DFT results

[PBE+D3(BJ)] In4Te2SeS in #156: unit cell volume = 251.4 Å³, number of formula units Z = 1
[r2SCAN meta-GGA] Cs3RbSb2F10 in Amm2: volume of the conventional unit cell = 661.6 Å³, number of atoms in the cell = 32
[r2SCAN meta-GGA] Fe6GeB2 in #71: unit cell volume (36 atoms) = 373.7 Å³, volume per atom = 10.38 Å³
[r2SCAN meta-GGA] Ca4Mg3In2 in #164: cell volume V (9 atoms) = 262.8 Å³, volume per atom = 29.20 Å³
[r2SCAN meta-GGA] LiLu2Cl6 in C2/m: cell volume V (18 atoms) = 436.9 Å³
[DFT (PBEsol)] CdCuOS in #129: cell volume V (Z = 2) = 126.3 Å³
[r2SCAN meta-GGA] Hf3Pb2N2 in #194: cell volume = 260.3 Å³, number of atoms in the cell = 14
[r2SCAN meta-GGA] Y2Pd4In3 in #164: unit cell volume (9 atoms) = 178.3 Å³
[DFT (PBE)] Si2CGe in #31: unit cell volume = 121.7 Å³, number of atoms in the cell = 8, volume per atom = 15.21 Å³
[EAM (force field)] Ti4Co3Cu in #47: conventional cell volume (Z = 1) = 114.5 Å³
[r2SCAN meta-GGA] BiSc6Se3 in #11: cell volume V = 454.2 Å³, number of formula units Z = 2
[r2SCAN+rVV10] Cs2Tl2IrO4 in #12: cell volume = 403.6 Å³, number of atoms in the cell = 18, volume per atom = 22.42 Å³
[PET-OMat-S (machine-learned potential)] CoAs in P63/mmc: unit cell volume (Z = 2) = 55.56 Å³, volume per atom = 13.89 Å³
[r2SCAN meta-GGA] CoNiSi2 in #31: conventional cell volume (8 atoms) = 93.52 Å³
[r2SCAN meta-GGA] Y3Ni2Sn4 in #12: cell volume = 406.8 Å³, number of formula units Z = 2
[DFT (PBEsol)] NaCl-type gallium phosphide: unit cell volume (8 atoms) = 131.8 Å³
[DFT (PBEsol)] Au2Ga in #194: unit cell volume (Z = 2) = 111.2 Å³, volume per atom = 18.54 Å³
[rev-vdW-DF2] PtSeTe in #186: cell volume V (Z = 2) = 138.8 Å³
[DFT (PBEsol)] titanium dioxide-II in #60: conventional cell volume = 121.3 Å³, number of formula units Z = 4
[r2SCAN meta-GGA] K3Na2AlGe2S8 in #1: unit cell volume (Z = 1) = 430.1 Å³, volume per atom = 26.88 Å³
[r2SCAN meta-GGA] TiNbAl in #194: unit-cell volume = 100.0 Å³, number of atoms in the cell = 6
[SevenNet-0 (machine-learned potential)] Cu6AlSn in #25: unit cell volume = 107.4 Å³, number of atoms in the cell = 8
[r2SCAN+rVV10] hafnium tetrachloride in #13: unit cell volume = 268.2 Å³, number of atoms in the cell = 10
[DFT (PBEsol)] Hf3Mo2C3N2 in #139: unit cell volume = 222.5 Å³, number of formula units Z = 2